First-principles data

When VSi4C5 [I-4, tetragonal] (double counting: fixed, bands: pbesol, kelvin: 600) is calculated with PBEsol+DMFT at 600 K with a fixed double counting, the spectral weight on magnetic ions normalised to the total at the poorer edge of the DMFT energy gap, assigned 0 if there is no gap or a broad band sets it is 0.00 %.
We ran PBEsol+DMFT at 600 K with a fixed double counting on Gd2CoSn4 [Amm2, orthorhombic] and found that its spectral weight on magnetic ions normalised to the total at the poorer edge of the DMFT energy gap, assigned 0 if there is no gap or a broad band sets it is 0.00 %.
We ran PBEsol+DMFT at 600 K on BaMoO3 [R-3m, rhombohedral] (double counting: following, bands: pbesol, kelvin: 600) and found that its spectral weight on magnetic ions normalised to the total at the poorer edge of the DMFT energy gap, assigned 0 if there is no gap or a broad band sets it is 0.00 %.
When NaYV2O6 [Pmc21, orthorhombic] (double counting: following, bands: r2scan, kelvin: 600) is calculated with r²SCAN+DMFT at 600 K, the spectral weight on magnetic ions normalised to the total at the poorer edge of the DMFT energy gap, assigned 0 if there is no gap or a broad band sets it is 0.00 %.
We ran PBEsol+DMFT at 600 K with a fixed double counting on LaCo2Ni3 [Pmma, orthorhombic] (double counting: fixed, bands: pbesol, kelvin: 600) and found that its spectral weight on magnetic ions normalised to the total at the poorer edge of the DMFT energy gap, assigned 0 if there is no gap or a broad band sets it is 0.00 %.
When Ni3Pd5Te [C2/m, monoclinic] (double counting: fixed, bands: pbesol, kelvin: 600) is calculated with PBEsol+DMFT at 600 K with a fixed double counting, the spectral weight on magnetic ions normalised to the total at the poorer edge of the DMFT energy gap, assigned 0 if there is no gap or a broad band sets it is 0.00 %.
When Ba2NbO4 [I4/mmm, tetragonal] (double counting: following, bands: pbesol, kelvin: 600) is calculated with PBEsol+DMFT at 600 K with no U on the anions, the spectral weight on magnetic ions normalised to the total at the poorer edge of the DMFT energy gap, assigned 0 if there is no gap or a broad band sets it is 0.00 %.
We ran r²SCAN+DMFT at 600 K with a fixed double counting on ZrFe [Cmcm] (double counting: fixed, bands: r2scan, kelvin: 600) and found that its spectral weight on magnetic ions normalised to the total at the poorer edge of the DMFT energy gap, assigned 0 if there is no gap or a broad band sets it is 0.00 %.
We ran PBEsol+DMFT at 600 K with a fixed double counting on Co2B [I4/mcm, tetragonal] and found that its spectral weight on magnetic ions normalised to the total at the poorer edge of the DMFT energy gap, assigned 0 if there is no gap or a broad band sets it is 0.00 %.
When MnAl3 [I4/mmm, tetragonal] (double counting: fixed, bands: pbesol, kelvin: 600) is calculated with PBEsol+DMFT at 600 K with a fixed double counting, the spectral weight on magnetic ions normalised to the total at the poorer edge of the DMFT energy gap, assigned 0 if there is no gap or a broad band sets it is 0.00 %.
When YFe2SiC [Cmcm, orthorhombic] (double counting: fixed, bands: r2scan, kelvin: 600) is calculated with r²SCAN+DMFT at 600 K with a fixed double counting, the spectral weight on magnetic ions normalised to the total at the poorer edge of the DMFT energy gap, assigned 0 if there is no gap or a broad band sets it is 0.00 %.
We ran r²SCAN+DMFT at 600 K with U = 7 eV on MgNiGe2O6 [C2/c, monoclinic] (u: 7.0, double counting: following, bands: r2scan, kelvin: 600) and found that its spectral weight on magnetic ions normalised to the total at the poorer edge of the DMFT energy gap, assigned 0 if there is no gap or a broad band sets it is 0.00 %.
When YTaN2 [Pnma] is calculated with r²SCAN+DMFT at 600 K, the spectral weight on magnetic ions normalised to the total at the poorer edge of the DMFT energy gap, assigned 0 if there is no gap or a broad band sets it is 0.00 %.
We ran PBEsol+DMFT at 600 K with a fixed double counting on Fe6AlGe [R-3m, rhombohedral] (double counting: fixed, bands: pbesol, kelvin: 600) and found that its spectral weight on magnetic ions normalised to the total at the poorer edge of the DMFT energy gap, assigned 0 if there is no gap or a broad band sets it is 0.00 % and its mean persistent Fe moment (DMFT) is 1.44 μB.
When YPd4Au7 [P-1, triclinic] is calculated with PBEsol+DMFT at 600 K with a fixed double counting, the spectral weight on magnetic ions normalised to the total at the poorer edge of the DMFT energy gap, assigned 0 if there is no gap or a broad band sets it is 0.00 %.
We ran PBEsol+DMFT at 600 K with a fixed double counting on Cr4Al [R-3m] (double counting: fixed, bands: pbesol, kelvin: 600) and found that its spectral weight on magnetic ions normalised to the total at the poorer edge of the DMFT energy gap, assigned 0 if there is no gap or a broad band sets it is 0.00 %.